Ba3NbFe2S9 (P-3m1); r2SCAN meta-GGA; unit cell volume (15 atoms): 333.6 Å³
monoclinic PtSnSeS2 (C2/m, No. 12); rev-vdW-DF2; unit cell volume: 500.3 Å³; number of atoms in the cell: 20
rutile ZnF2 (P42/mnm); PBE+D3; unit cell volume (6 atoms): 71.64 Å³; volume per atom: 11.94 Å³
hexagonal Hf3Zr3GeSi2 (P-62m, No. 189); PET-OMat-S (machine-learned potential); unit cell volume (Z = 1): 176.3 Å³; volume per atom: 19.59 Å³
orthorhombic ScOsB2 (Pnma, No. 62); r2SCAN meta-GGA; unit cell volume (16 atoms): 180.2 Å³
cubic HfWZn4 (F-43m, No. 216); GGA-PBEsol; unit cell volume (Z = 4): 346.5 Å³
tetragonal BaSrF4 (P4/mmm, No. 123); SevenNet-l3i5 (machine-learned potential); unit cell volume: 111.9 Å³; number of atoms in the cell: 6
KPt2Si2 (I4/mmm); r2SCAN meta-GGA; unit cell volume: 194.2 Å³; number of formula units Z: 2
monoclinic TiV2WSi2 (Pm, No. 6); PET-OMAD-S (machine-learned potential); unit cell volume (6 atoms): 82.63 Å³
tetragonal BaSiClF5 (I4mm, No. 107); GGA-PBEsol; unit cell volume: 338.8 Å³; number of atoms in the cell: 16
monoclinic Mg4S3Te (Cm, No. 8); GGA-PBEsol; unit cell volume: 398.1 Å³; number of formula units Z: 2; volume per atom: 24.88 Å³
tetragonal LuPd2CdSb2 (P-4m2, No. 115); r2SCAN meta-GGA; unit cell volume (6 atoms): 134.6 Å³